Simulation summary

At the r²SCAN level, YNi2Ga5 (Immm) shows a n(Y 4d) per atom summed over filled states of 2.0, a barycentre of the filled part of the Y 4d band referenced to the Fermi energy of -2.72 eV, a n(Ni 3d) per atom summed over filled states of 8.9, a barycentre of the filled part of the Ni 3d band referenced to the Fermi energy of -2.38 eV, a n(Ga 4s) per atom summed over filled states of 1.1 and a barycentre of the filled part of the Ga 4s band referenced to the Fermi energy of -6.98 eV.
At the r²SCAN level, Mn4Fe2P3 (Amm2) shows a n(Mn 3d) per atom summed over filled states of 5.8, a barycentre of the filled part of the Mn 3d band referenced to the Fermi energy of -2.67 eV, a n(Fe 3d) per atom summed over filled states of 6.7, a barycentre of the filled part of the Fe 3d band referenced to the Fermi energy of -2.99 eV, a n(P 3p) per atom summed over filled states of 3.9 and a barycentre of the filled part of the P 3p band referenced to the Fermi energy of -5.31 eV.
According to r²SCAN, Ca6ZnIn3 (P21/m) has a n(Zn 3d) per atom summed over filled states of 10, a barycentre of the filled part of the Zn 3d band referenced to the Fermi energy of -7.19 eV, a n(In 5s) per atom summed over filled states of 1.6, a barycentre of the filled part of the In 5s band referenced to the Fermi energy of -5.29 eV, a n(In 5p) per atom summed over filled states of 3.2 and a barycentre of the filled part of the In 5p band referenced to the Fermi energy of -1.47 eV.
According to r²SCAN, K5TcO6 (C2/m) has a n(K 3p) per atom summed over filled states of 5.9, an occupied K 3p band center relative to the valence band maximum of -12.28 eV, a n(Tc 4d) per atom summed over filled states of 4.2, an occupied Tc 4d band center relative to the valence band maximum of -4.20 eV, a n(O 2p) per atom summed over filled states of 5.0 and an occupied O 2p band center relative to the valence band maximum of -1.48 eV.
According to r²SCAN, Gd16Ir4In4O (F-43m) has a n(Gd 5d) per atom summed over filled states of 2.1, a barycentre of the filled part of the Gd 5d band referenced to the Fermi energy of -1.81 eV, a n(Gd 4f) per atom summed over filled states of 7.0, a barycentre of the filled part of the Gd 4f band referenced to the Fermi energy of -5.36 eV, a n(Ir 5d) per atom summed over filled states of 8.0 and a barycentre of the filled part of the Ir 5d band referenced to the Fermi energy of -2.74 eV.
According to r²SCAN, Ca3Al2Sn3 (Pnma) has a n(Al 3p) per atom summed over filled states of 2.3, a barycentre of the filled part of the Al 3p band referenced to the Fermi energy of -3.65 eV, a n(Sn 5s) per atom summed over filled states of 1.5, a barycentre of the filled part of the Sn 5s band referenced to the Fermi energy of -7.60 eV, a n(Sn 5p) per atom summed over filled states of 3.6 and a barycentre of the filled part of the Sn 5p band referenced to the Fermi energy of -2.33 eV.
At the r2SCAN+rVV10 level, Cs4SnO4 (P21/c) shows a n(Cs 5p) per atom summed over filled states of 5.9, an occupied Cs 5p band center relative to the valence band maximum of -7.45 eV, a n(Sn 5s) per atom summed over filled states of 0.8, an occupied Sn 5s band center relative to the valence band maximum of -6.08 eV, a n(Sn 5p) per atom summed over filled states of 1.1 and an occupied Sn 5p band center relative to the valence band maximum of -1.98 eV.
According to r²SCAN, ScMnPdPt (Pmmm) has a n(Pt 5d) per atom summed over filled states of 9.0 and a barycentre of the filled part of the Pt 5d band referenced to the Fermi energy of -3.89 eV.
According to r2SCAN+rVV10, LiPtCl4 (C2/c) has a n(Pt 5d) per atom summed over filled states of 8.3, an occupied Pt 5d band center relative to the valence band maximum of -3.20 eV, a n(Cl 3p) per atom summed over filled states of 5.4 and an occupied Cl 3p band center relative to the valence band maximum of -3.07 eV.
According to r²SCAN, Na3Mn3CrS8 (R-3m) has a n(Mn 3d) per atom summed over filled states of 5.2, a barycentre of the filled part of the Mn 3d band referenced to the Fermi energy of -3.76 eV, a n(Cr 3d) per atom summed over filled states of 4.7, a barycentre of the filled part of the Cr 3d band referenced to the Fermi energy of -2.51 eV, a n(S 3p) per atom summed over filled states of 4.9 and a barycentre of the filled part of the S 3p band referenced to the Fermi energy of -3.31 eV.
According to r²SCAN, Nb2V3Mo3 (Immm) has a n(Nb 4d) per atom summed over filled states of 4.3, a barycentre of the filled part of the Nb 4d band referenced to the Fermi energy of -1.90 eV, a n(V 3d) per atom summed over filled states of 3.8, a barycentre of the filled part of the V 3d band referenced to the Fermi energy of -1.53 eV, a n(Mo 4d) per atom summed over filled states of 5.3 and a barycentre of the filled part of the Mo 4d band referenced to the Fermi energy of -2.06 eV.
At the r²SCAN level, YbHfO3 (Pnma) shows a n(Yb 5d) per atom summed over filled states of 0.9, an occupied Yb 5d band center relative to the valence band maximum of -6.65 eV, a n(Yb 4f) per atom summed over filled states of 13.8, an occupied Yb 4f band center relative to the valence band maximum of -0.09 eV, a n(Hf 5d) per atom summed over filled states of 1.8 and an occupied Hf 5d band center relative to the valence band maximum of -7.15 eV.
At the r²SCAN level, Ba2MgAg3 (Fmmm) shows a n(Ba 5p) per atom summed over filled states of 6.0, a barycentre of the filled part of the Ba 5p band referenced to the Fermi energy of -14.29 eV, a n(Ag 4d) per atom summed over filled states of 9.9 and a barycentre of the filled part of the Ag 4d band referenced to the Fermi energy of -4.96 eV.
At the r2SCAN+rVV10 level, K6MnS4 (P63mc) shows a n(K 3p) per atom summed over filled states of 6.0, an occupied K 3p band center relative to the valence band maximum of -13.81 eV, a n(Mn 3d) per atom summed over filled states of 5.4, an occupied Mn 3d band center relative to the valence band maximum of -2.06 eV, a n(S 3p) per atom summed over filled states of 5.4 and an occupied S 3p band center relative to the valence band maximum of -1.51 eV.
According to r²SCAN, ScGa2Al3 (C2/c) has a n(Sc 3d) per atom summed over filled states of 2.1, a barycentre of the filled part of the Sc 3d band referenced to the Fermi energy of -2.03 eV, a n(Ga 4s) per atom summed over filled states of 1.1, a barycentre of the filled part of the Ga 4s band referenced to the Fermi energy of -6.54 eV, a n(Ga 4p) per atom summed over filled states of 2.2 and a barycentre of the filled part of the Ga 4p band referenced to the Fermi energy of -3.82 eV.
According to r2SCAN+rVV10, RbSnP2S7 (C2) has a n(S 3p) per atom summed over filled states of 4.5 and an occupied S 3p band center relative to the valence band maximum of -3.57 eV.